Q: What does optB88-vdW give for tetragonal CaPdGa2Pb (space group I4mm, #107)?
A: The unit cell volume is 231.8 Å³, the number of formula units Z is 2 and the volume per atom is 23.18 Å³.

Q: What does SevenNet-l3i5 (machine-learned potential) give for Eu2Cl3F (space group Pn-3m)?
A: The unit cell volume is 310.2 Å³ and the number of atoms in the cell is 12.

Q: What does DFT-r2SCAN give for tetragonal LiCuGa2S4 (space group I-4, #82)?
A: The unit cell volume is 306.4 Å³ and the number of formula units Z is 2.

Q: What does r2SCAN+U give for Co8(PO4)4BrF3 (space group P1)?
A: The unit cell volume is 369.3 Å³ and the number of atoms in the cell is 32.

Task: estimate the PET-OMat-S (machine-learned potential) result for tetragonal Rb3TlCl4 (space group I4/mmm, #139).
Answer: unit cell volume 588.0 Å³ and number of atoms in the cell 16

Task: estimate the DFT-r2SCAN result for CsAg5Te3 (space group P42/mnm).
Answer: unit cell volume 1007 Å³ and number of atoms in the cell 36

Q: What does PET-MAD-S 1.6+D3(BJ) (machine-learned potential) give for orthorhombic YSc2N3 (space group Immm, #71)?
A: The unit cell volume (12 atoms) is 147.7 Å³ and the volume per atom is 12.31 Å³.

Task: estimate the DFT-r2SCAN result for tetragonal Ti2NbWC4 (space group I-4m2, #119).
Answer: unit cell volume 166.6 Å³ and number of atoms in the cell 16

Task: estimate the PET-OMat-S (machine-learned potential) result for cubic Ni3Al (space group Fm-3m, #225).
Answer: unit cell volume 180.8 Å³, number of formula units Z 4 and volume per atom 11.30 Å³

Q: What does DFT-r2SCAN give for orthorhombic Ir2PdZn8 (space group Immm, #71)?
A: The unit cell volume is 315.3 Å³ and the number of formula units Z is 2.

Task: estimate the DFT-PBEsol result for monoclinic Ca2Cu4SeO3 (space group Cm, #8).
Answer: unit cell volume 275.0 Å³ and number of atoms in the cell 20

Task: estimate the DFT-PBEsol result for Ni3Si2 (space group P-6m2).
Answer: unit cell volume (Z = 1) 58.51 Å³ and volume per atom 11.70 Å³

Task: estimate the r2SCAN+U+rVV10 result for Cs2CuMnCl6 (space group C2/m).
Answer: unit cell volume 542.0 Å³, number of formula units Z 2 and volume per atom 27.10 Å³

Task: estimate the DFT (LDA) result for triclinic CsYIn2I4Br2 (space group P1, #1).
Answer: unit cell volume (10 atoms) 410.9 Å³

Task: estimate the DFT-PBEsol result for Y4Se3OF4 (space group I4mm).
Answer: unit cell volume (24 atoms) 408.0 Å³ and volume per atom 17.00 Å³

Task: estimate the MACE-MPA-0 (machine-learned potential) result for cubic KBiZr2O6 (space group Fm-3m, #225).
Answer: unit cell volume (40 atoms) 582.6 Å³ and volume per atom 14.56 Å³

Task: estimate the r2SCAN+rVV10 result for orthorhombic C5H3ClCuN2O2 (space group Pbcm, #57).
Answer: unit cell volume (56 atoms) 632.8 Å³ and volume per atom 11.30 Å³

Q: What does PET-OMat-S (machine-learned potential) give for layered perovskite Sr2MoO4?
A: The unit cell volume (Z = 2) is 208.9 Å³.

Q: What does optB88-vdW give for AuSn2In (space group I-4m2)?
A: The unit cell volume (8 atoms) is 198.5 Å³ and the volume per atom is 24.82 Å³.

Task: estimate the r2SCAN+U+rVV10 result for monoclinic FeReBr7 (space group Pc, #7).
Answer: unit cell volume 537.7 Å³, number of atoms in the cell 18 and volume per atom 29.87 Å³

Task: estimate the DFT-PBEsol result for tetragonal Zn3BeN2O (space group P4/mmm, #123).
Answer: unit cell volume (7 atoms) 70.19 Å³

Task: estimate the PBEsol0 result for K4STe (space group R-3m).
Answer: unit cell volume (hexagonal axes, 18 atoms) 689.6 Å³

Q: What does r2SCAN+D3(BJ)-ATM give for tetragonal TaVIr6Al4 (space group I4/mmm, #139)?
A: The unit cell volume (24 atoms) is 330.8 Å³ and the volume per atom is 13.78 Å³.

Task: estimate the DFT-r2SCAN result for tetragonal Cs4Sn3PbBr12 (space group I4/m, #87).
Answer: unit cell volume (Z = 2) 1584 Å³